Computed values

Calculations on Pu2VCl8 (C2/m) with r²SCAN+U+rVV10 yield an energy above the ground-state hull of 44 meV per atom, a ρ_calc of 4.94 g/cm3 and a SOC-corrected formation energy of -2.150 eV/atom.